DFT results

r2SCAN predicts that RbAl(SO4)2 (P-3m1) has a mean electron mass of 0.53 m_e.
r2SCAN gives the (110) surface of Ta-Zn compound Ta5Zn (P4/mmm) a work function of 4.84 eV.
r2SCAN gives Co3Se8 (cobalt selenide) (R-3) a states at the Fermi level of 0.14 per eV per atom.
HSE06 predicts that Li_i in anti-bixbyite Mg3P2 has a transition level above valence band (+1/0) of 2.20 eV and a transition level below conduction band (+1/0) of 0.04 eV.
HSE06 gives O_i in amorphous Sn33.33O66.67 (at.%) (site average) (remark: this method failed its lab check; a learned potential made the glass; often metastable) a transition level above valence band (0/-1) of 2.39 eV and a transition level below conduction band (0/-1) of -0.08 eV.
HISS gives the Y-Zr-Ti-Ni compound YZrTiNi9 (R3m) ((0001) in-plane biaxial strain of -1%) a density of states within about 0.4 eV of the Fermi level of 0.565 states/eV per atom.
r2SCAN gives LaNiSb (lanthanum nickel antimonide) (P6_3mc) a permittivity at 633 nm (ε1) of 2.4 and a permittivity at 633 nm (ε2) of 15.
r²SCAN+rVV10 gives ZrNiCuSi2 (zirconium nickel copper silicide) (I-4m2) a volume of 13.8 Å³/atom.